{"compound": "Zr₃Ti₂Ge₃", "space_group": "P6₃/mcm", "method": "r²SCAN", "small-sphere absorption in water over the 400–700 nm range [μm²/μm³]": 14, "small-sphere absorption in water over the 700–1350 nm range [μm²/μm³]": 4.8}
{"compound": "In₃Ga", "space_group": "Cmcm", "method": "r²SCAN", "small-sphere absorption in water over the 400–700 nm range [μm²/μm³]": 3.2, "small-sphere absorption in water over the 700–1350 nm range [μm²/μm³]": 0.90}
{"compound": "Pt₃Cu₁₂Au", "space_group": "P4/mmm", "method": "r²SCAN", "small-sphere absorption in water over the 400–700 nm range [μm²/μm³]": 19, "small-sphere absorption in water over the 700–1350 nm range [μm²/μm³]": 4.0}
{"compound": "Hf₅AlPb₂", "space_group": "I4/mcm", "method": "r²SCAN", "small-sphere absorption in water over the 400–700 nm range [μm²/μm³]": 15, "small-sphere absorption in water over the 700–1350 nm range [μm²/μm³]": 5.9}
{"compound": "CaMg₄Pd₅", "space_group": "P4/mmm", "method": "r²SCAN", "small-sphere absorption in water over the 400–700 nm range [μm²/μm³]": 31, "small-sphere absorption in water over the 700–1350 nm range [μm²/μm³]": 3.7}
{"compound": "ZrTi₄Ni", "space_group": "P4/mmm", "method": "r²SCAN", "small-sphere absorption in water over the 400–700 nm range [μm²/μm³]": 15, "small-sphere absorption in water over the 700–1350 nm range [μm²/μm³]": 3.8}
{"compound": "Ag₂ZnGaS₄", "space_group": "I4̄", "method": "r²SCAN", "small-sphere absorption in water over the 400–700 nm range [μm²/μm³]": 2.9, "small-sphere absorption in water over the 700–1350 nm range [μm²/μm³]": 15}
{"compound": "Ba₂Mg₃Ag₂", "space_group": "C2/m", "method": "r²SCAN", "small-sphere absorption in water over the 400–700 nm range [μm²/μm³]": 28, "small-sphere absorption in water over the 700–1350 nm range [μm²/μm³]": 4.8}
{"compound": "ScPd₆Ga₂", "space_group": "C2/m", "method": "r²SCAN", "small-sphere absorption in water over the 400–700 nm range [μm²/μm³]": 18, "small-sphere absorption in water over the 700–1350 nm range [μm²/μm³]": 6.0}
{"compound": "LaPtAu", "space_group": "Pmma", "method": "r²SCAN", "small-sphere absorption in water over the 400–700 nm range [μm²/μm³]": 15, "small-sphere absorption in water over the 700–1350 nm range [μm²/μm³]": 6.4}
{"compound": "YIrIn", "space_group": "P6̄2m", "method": "r²SCAN", "small-sphere absorption in water over the 400–700 nm range [μm²/μm³]": 15, "small-sphere absorption in water over the 700–1350 nm range [μm²/μm³]": 5.6}
{"compound": "Ce2WMoN6", "space_group": "P21/c", "method": "r²SCAN", "small-sphere absorption in water over the 400–700 nm range [μm²/μm³]": 14, "small-sphere absorption in water over the 700–1350 nm range [μm²/μm³]": 7.8}
{"compound": "MgAgGa", "space_group": "I4mm", "method": "r²SCAN", "small-sphere absorption in water over the 400–700 nm range [μm²/μm³]": 9.5, "small-sphere absorption in water over the 700–1350 nm range [μm²/μm³]": 2.7}
{"compound": "La₆AlSi₂", "space_group": "Immm", "method": "r²SCAN", "small-sphere absorption in water over the 400–700 nm range [μm²/μm³]": 18, "small-sphere absorption in water over the 700–1350 nm range [μm²/μm³]": 4.7}
{"compound": "Y₃Pd₂", "space_group": "R3̄", "method": "r²SCAN", "small-sphere absorption in water over the 400–700 nm range [μm²/μm³]": 25, "small-sphere absorption in water over the 700–1350 nm range [μm²/μm³]": 5.6}
{"compound": "LaScSe₂", "space_group": "R3m", "method": "r²SCAN", "small-sphere absorption in water over the 400–700 nm range [μm²/μm³]": 22, "small-sphere absorption in water over the 700–1350 nm range [μm²/μm³]": 13}